First-principles data

With DFT (r2SCAN), we obtain for CrB-type niobium monoboride (biaxially strained by +0.8% in the (001) plane) a d_max from B to its first coordination shell of 1.876 angstrom and an εzz (z normal to the (001) plane) of -0.410 %.